Computed values

Formula, Space group, Method, Result
BeAg2I4, "I-42m, no. 121", vdW-DF3-opt2, unit cell volume 469.3 Å³; number of atoms in the cell 14
TaCoB, "P2_1/m, no. 11", r2SCAN, conventional cell volume (Z = 6) 194.6 Å³